DFT results

With r2SCAN meta-GGA, we obtain for NiAs-type MnSe (T = 300 K) a median MFP of heat-carrying phonons of 7.0 nm, a median velocity of the phonons responsible for heat conduction of 2.2 km/s and a median relaxation time τ of the heat carriers of 2.7 ps.